First-principles data

Ga3AlN2P2 [Cmm2] by DFT (PBE) → cell volume 256.5 Å³, number of formula units Z 2, volume per atom 16.03 Å³
Ti3MoRu3Co [P4mm] by DFT (r2SCAN) → volume of the unit cell (Z = 1) 113.7 Å³
SbAs [R3m] by DFT (PBEsol) → conventional cell volume (hexagonal axes) 150.3 Å³, number of formula units Z 3
TiSn3Sb5 [Cmmm] by r²SCAN+rVV10 → conventional cell volume (144 atoms) 3804 Å³
SrHgI2 [R-3m] by r²SCAN+rVV10 → unit cell volume (hexagonal axes) 538.1 Å³, number of formula units Z 3
Gd3Au2HgGa8 [Immm] by PBE+U → unit cell volume (28 atoms) 562.5 Å³, volume per atom 20.09 Å³
cubic CdTe [F-43m] by MACE-MPA-0 (machine-learned potential) → volume of the conventional unit cell 294.6 Å³, number of atoms in the cell 8, volume per atom 36.82 Å³
antifluorite Li2Se [Fm-3m] by SevenNet-l3i5 (machine-learned potential) → unit cell volume (12 atoms) 222.8 Å³, volume per atom 18.56 Å³